Calculated properties

According to r²SCAN+rVV10, Be5Te4S (I-4m2) has a total magnetic moment per formula unit of 0.00 μB.
At the r2SCAN level, Cr2GaN (R3m) (remark: another spin order may be lower) shows a net magnetic moment of 4.23 μB/formula unit.
According to PBE, RhCo3 (Cmmm) (remark: another spin order may be lower) has a total magnetic moment per formula unit of 5.83 μB.
At the PBE+U level, GdNi8As2P3 (Pmmn) (remark: another spin order may be lower) shows a total spin moment per formula unit of 7.11 μB.
According to r2SCAN, LuCl3 (P63/mmc) has a net magnetic moment of 0.00 μB per formula unit.
According to r2SCAN, RuB (P-6m2) has a magnetic moment per formula unit of 0.00 μB.
According to HSE06, MgGa2GeN4 (Pmn21) has a total magnetic moment of 0.00 μB per formula unit.
At the PBEsol level, HfMn2Cu (P4/mmm) (remark: another spin order may be lower) shows a magnetic moment of 4.63 μB/formula unit.
According to r2SCAN, ilmenite FeTiO3 (R-3) has a net magnetic moment of 4.0 μB/formula unit.
At the r2SCAN level, Pd5Au3InSn (C2/m) shows a total magnetization per formula unit of 0.00 μB.
At the r²SCAN+U level, Pb2MnO4 (P-421c) (remark: in its own antiferromagnetic order) shows a total spin moment of 0.00 μB/formula unit.
According to PBE, InHfTaO6 (P-1) has a magnetic moment per formula unit of 0.00 μB.
At the r²SCAN+rVV10 level, Pr2C2S (C2/m) (remark: 4f moments left out) shows a total magnetic moment of 0.00 μB/formula unit.
At the PBEsol level, CoNiGeSi (Pmm2) shows a total magnetic moment of 0.31 μB per formula unit.
According to r2SCAN, CeIr3 (R-3m) has a magnetic moment per formula unit of 0.1 μB.
According to r²SCAN+rVV10, KSbF4 (P-421m) has a net moment of 0.00 μB/formula unit.